Calculated properties

Calculations on IrCuZn2 (Cmmm, no. 65) with r²SCAN yield a color coordinate L* of 77, a CIELAB red-green coordinate a* of 2, a b* value of 5 and a colour coordinate C* (CIELAB) of 5.
With PBEsol, we obtain for PbMgSSe (P2/m, no. 10) a formation energy of -0.81 eV atom⁻¹.
Calculations on La2Y2S3 (C2/m) with r²SCAN+rVV10 yield an unscreened plasma frequency of 2.89 eV, a root-mean-square Fermi velocity of 3.93 ×10⁵ m/s, an interconnect figure of merit ρλ of 24.7 ×10⁻¹⁶ Ω m², a smallest principal plasma frequency of 2.28 eV, a ħω_p (max) of 3.38 eV and a resistivity × MFP along the best axis of 18.7 ×10⁻¹⁶ Ω m².
Calculations on FrRbTe2 (Pnma, no. 62) with r²SCAN+rVV10 yield a mean atoms-in-molecules (AIM) charge on Fr of 0.76 e, a mean atoms-in-molecules (AIM) charge on Rb of 0.79 e and a mean atoms-in-molecules (AIM) charge on Te of -0.77 e.
With r²SCAN, we obtain for ordered Ba0.5Ca1.5Ge (Pmc2_1, no. 26) a density of states effective mass for electrons of 0.32 mₑ, a N_C (300 K) of 4.6e+18 per cm³, an energy difference between the first and second conduction bands of 0.64 eV, an effective hole mass of 0.77 mₑ, an effective hole mass for density of states calculations of 1.5 mₑ and an effective density of states in the valence band at room temperature of 4.6e+19 per cm³.
With r²SCAN with spin–orbit coupling, we obtain for CsTlZn2Cl8 (R-3) a r²SCAN bandgap including SOC of 1.75 eV.
With r²SCAN+rVV10, we obtain for C9H12Br2CuN4O3 (P-1) a formation energy of -0.31 eV atom⁻¹.
With PBEsol+D3, we obtain for Ba2AuSb (R-3m, no. 166) a formation energy of -1.01 eV atom⁻¹.
Calculations on scheelite-type BaMoO4 (I41/a) with r²SCAN+U+rVV10 yield a total magnetic moment per atom of 0.00 μ_B/atom.
With r²SCAN, we obtain for Sr3Al4Ge2 (P-62m, no. 189) an unscreened plasma frequency of 3.46 eV, a root-mean-square Fermi velocity of 5.51 ×10⁵ m/s, an interconnect figure of merit ρλ of 24.3 ×10⁻¹⁶ Ω m², a smallest principal plasma frequency of 2.99 eV, a ħω_p (max) of 4.25 eV and a resistivity × MFP along the best axis of 16.4 ×10⁻¹⁶ Ω m².
Calculations on a titanium vacancy defect in orthorhombic Bi4Ti3O12 (Aea2, no. 41) (4a site at x = 0, y = 0, z = 0.46, growth conditions giving the lowest defect formation energy) with r²SCAN with HSE06 band edges (remark: By its imaginary polar vibration the perfect crystal would distort at 0 K, and these numbers are for the undistorted form) yield an E_form at the VBM (q = +2) of 3.27 eV, an E_form at the VBM (q = 0) of 4.57 eV and an E_form at the VBM (q = -4) of 9.10 eV.
With PBEsol+DMFT, we obtain for Sc2MnAgC (P4/mmm) (+1.5% uniaxial strain along [001]) a maximum long-time d-shell magnetic moment in the paramagnetic phase of 2.719 μ_B and a largest instantaneous d-electron local moment of 3.086 μ_B.
With r²SCAN+U+rVV10 shifted to the HSE06 gap, we obtain for Cd2VCl6 (R-3) a static refractive index n(0) of 1.88, an ε_∞ of 3.52, a refractive index n (λ = 589 nm) of 1.92, an optical birefringence (λ → ∞) of 0.004, a double refraction for 589 nm light of 0.006 and an Abbe number V_d of 29.
Calculations on Cs2PtH6 (Fm-3m, no. 225) with HSE06 yield a calculated direct band gap of 4.89 eV.
With HSE06, we obtain for a neutral hydrogen vacancy defect (site 1 of 2) in KCuH2 (C2/m, no. 12) (32-atom supercell) a calculated width of the largest electronic gap close to E_F of 0.811 eV, a calculated occupied-unoccupied gap of 0.811 eV, a total magnetization of the cell of 1 μ_B and a maximum local spin moment of 0.022 μ_B.
Calculations on Cs4Rb2Zn2O5 (Cm, no. 8) with r²SCAN with spin–orbit coupling yield a spin-splitting energy ΔE (VB) of 3 meV and a CB spin splitting of 0.00 meV.
Calculations on Na4Ca2TiP4 (Cc, no. 9) with r²SCAN yield a CBM effective mass of 0.87 mₑ.
With r²SCAN with spin–orbit coupling, we obtain for Rb2CuBrF6 (I4/mmm, no. 139) a spin-splitting energy ΔE (VB) of 0.00 meV, a linear-in-k valence-band spin-splitting parameter of 0.00 eV Å, a CB spin splitting of 0.00 meV and a conduction band spin splitting parameter α_c of 0.00 eV Å.
Calculations on BN (Fmm2) with r²SCAN+rVV10 yield a density ρ of 2.312 g cm⁻³, a nearest-neighbor distance averaged over all atoms of 1.443 Å, a unit-cell parameter a of 2.502 Å, a unit-cell parameter c of 4.327 Å and a smallest separation between any boron atom and another atom of 1.443 Å. Experimentally, BN (cubic, F-43m) has a density of 3.48 g/cm³ (theoretical full density).
With r²SCAN, we obtain for Hf6Zn5Ga (Immm, no. 71) a ρλ product along the least favorable axis of 22.1 ×10⁻¹⁶ Ω m².
Calculations on Hf2Ge (I4/mcm, no. 140) (uniaxial strain ε = -1% along [110]) with LDA yield a V/N of 18.3 Å³ per atom.
Calculations on NaInSiS4 (Cmcm, no. 63) with r²SCAN yield a minimum Si–S interatomic distance of 2.13 Å, a minimum In–S interatomic distance of 2.47 Å and a minimum Na–S interatomic distance of 2.86 Å.
Calculations on a-La0.39Al0.31Hf0.3O1.65 with r²SCAN with HSE06's shift (remark: a learned potential made the glass) yield a calculated Tauc gap energy E_T of 5.632 eV and a n(633 nm) of 1.962.
With r²SCAN, we obtain for Y3GaO6 (Cmc21) an electric field gradient V_zz at Ga of -4.66 ×10²¹ V/m², an asymmetry parameter of the electric field gradient at Ga of 0.32, a magnitude of C_Q(Ga) of 19.3 MHz and a highest Ga NQR frequency of 9.80 MHz.
Calculations on scheelite SrWO4 (I4_1/a, no. 88) (evaluated at temperature T = 600 K) with r²SCAN yield a κ_L along a of 1.7 W/m-K, a κ_L,b of 1.7 W/m-K and a κ_ph ∥ c of 1.7 W/m-K.
Calculations on BaFe2(PO4)2 (P1, no. 1) with r²SCAN+U yield a B/G of 1.80, a speed of longitudinal sound waves of 5.39 km s⁻¹, a transverse speed of sound of 3.05 km s⁻¹, a mean acoustic wave velocity of 3.39 km s⁻¹, a Debye temperature (Θ_D) of 435 K and a glass limit of κ_lat of 1.2 W/m-K.
With HSE06, we obtain for KMnOsO6 (P312, no. 149) a calculated direct band gap of 1.78 eV.
Calculations on Li6FeV(CO3)2(PO4)2 (Pm) with r²SCAN+U yield a V/N of 10.2 Å³ per atom.
Calculations on p-type conduction in Rb2O2 (Immm, no. 71) with HSE06 with spin–orbit coupling yield a thermoelectric power (TEP) at 600 K with doping of 1e+18 per cubic centimetre of 722 μV K⁻¹, a thermoelectric power (TEP) at 600 K with doping of 1e+19 per cubic centimetre of 524 μV K⁻¹, a thermoelectric power (TEP) at 600 K with doping of 1e+20 per cubic centimetre of 328 μV K⁻¹ and a thermoelectric power (TEP) at 600 K with doping of 1e+21 per cubic centimetre of 152 μV K⁻¹.
Calculations on RbAgS (Cmcm) with r²SCAN+rVV10 yield a m_h* along c of 0.79 mₑ, an effective hole mass parallel to a of 1.1 mₑ and a m_h* (∥ b) of 3.5 mₑ.
Calculations on La5Au2Sb (I4/mcm) with r²SCAN yield a J_s of 0.055 T and a spin polarisation at the Fermi level of 13 %.
Calculations on a (001) slab of CuIn2AsS2 (I-4m2, no. 119) (a half-occupied layer of Cu termination above S) with r²SCAN yield a direction-averaged surface stress (tensile positive) of -0.2 N/m.